Simulation summary

Within r²SCAN+rVV10, P-3m1 Ba3MgNb2O9(01-11) on Fd-3m Ge(100) is found to have a shortest interfacial contact distance of 1.87 Å and a potential step due to the interface dipole of -3.56 eV.
triclinic Ca2ZrTiGe2O10 (P-1, No. 2) was studied in r²SCAN, where its average phonon frequency of the Ca atoms equals 194 cm⁻¹, its average phonon frequency of the Zr atoms equals 223 cm⁻¹, its average phonon frequency of the Ti atoms equals 305 cm⁻¹, its average phonon frequency of the Ge atoms equals 300 cm⁻¹ and its average phonon frequency of the O atoms equals 445 cm⁻¹.
tetragonal PdPt4Ag4 intermetallic (I4/mmm, No. 139) was studied in r²SCAN, where its width of the energy range where the principal components of Re ε differ in sign equals 0.00 eV and its average imaginary part of the interband relative permittivity (800–2500 nm) equals 37.
Pnna BiTaO4(010) on I-42m Zr3GeO8(101) was studied in r²SCAN+rVV10, where its work of separation equals 1.29 J/m², its shortest interfacial contact distance equals 2.05 Å and its potential step due to the interface dipole equals -0.69 eV.
Within r²SCAN+rVV10, trigonal arsenic (As) (P-3m1, No. 164) is found to have a fraction of daylight transmitted by a 10-nm-thick film of 48 %, a width of the energy range where the principal components of Re ε differ in sign of 0.02 eV and an average imaginary part of the interband relative permittivity (800–2500 nm) of 0.13.
tetragonal La5Pd2Ga intermetallic (I4/mcm, No. 140) was studied in r²SCAN, where its unscreened free-carrier plasma energy ħω_p equals 1.78 eV, its minimum unscreened plasma energy over polarizations equals 1.65 eV, its energy of the lowest-lying plasmon equals 11.15 eV, its plasmonic figure of merit −ε′/ε″ at 633 nm equals 0.45, its αs (opaque sample) equals 36 % and its fraction of daylight transmitted by a 10-nm-thick film equals 27 %.
Within HSE, Fe2BP3O12 (P63/m) (remark: in its own antiferromagnetic order) is found to have a net spin moment of 0.0 μB/atom.
orthorhombic ScTi2Ru intermetallic (Immm, No. 71) was studied in r²SCAN (remark: metallic, and in good metals electrons carry most of the heat), where its Pugh ratio (K/G) equals 1.77, its speed of longitudinal sound waves equals 6.16 km s⁻¹, its transverse wave speed cT equals 3.50 km s⁻¹, its average sound speed v_avg equals 3.89 km s⁻¹, its Debye temperature equals 448 K and its κph,min equals 1.1 W/m·K.
Ca2PdF6 (Cmce) was studied in r²SCAN, where its distance to the convex hull equals 10 meV atom⁻¹, its cohesive energy per atom equals 4.80 eV per atom and its density equals 4.12 g/cm^3.
Experimentally, CuWO4 (P-1) has a density of 7.5 g/cm³ (298 K). monoclinic wolframite-type cupric tungstate (P2/c, No. 13) was studied in r²SCAN+U+rVV10, where its density equals 8.00 g/cm^3 and its decomposition energy (negative if stable) equals 8 meV atom⁻¹.
Within r²SCAN, orthorhombic CdBeS2 (cadmium beryllium sulfide) (Pna21, No. 33) (at T = 600 K) is found to have a cubic anharmonic force as a percentage of the harmonic force at classical thermal displacements of 27, a four-phonon scattering as a percentage of all scattering of heat-carrying phonons of 15 and a percentage contribution of tunneling to thermal conductivity of 7.
TiPt8 (I4/mmm) (at 600 K) was studied in r²SCAN, where its phonon frequency at which cumulative κ_lat reaches 50% of the total equals 66 cm⁻¹ and its phonon frequency at which cumulative κ_lat reaches 90% of the total equals 128 cm⁻¹.
A neutral Ca-site vacancy in orthorhombic calcium indium oxide (CaIn2O4) (Cmcm, No. 63) (periodic cell with 28 atoms) was studied in r²SCAN, where its net spin magnetization integrated over the cell equals 2 μ_B and its largest local spin magnetic moment μ_spin equals 0.587 μ_B.
The (0001) surface of Lu6TeO12 (R-3) was studied in r²SCAN, where its surface ionization potential equals 6.2 eV.
Within GGA-PBEsol, monoclinic Sn2Ge4Se2Te3S (Cm, No. 8) is found to have a density of 6.026 g/cm^3, an average nearest-neighbor distance of 2.749 Å, a unit cell dimension a of 21.88 Å, a b lattice parameter of 4.114 Å, a lattice parameter c of 7.103 Å and a conventional-cell β of 108.4 deg.
Hf8Co3Cu (C222) was studied in r²SCAN, where its calculated band gap including spin-orbit coupling equals 0.00 eV.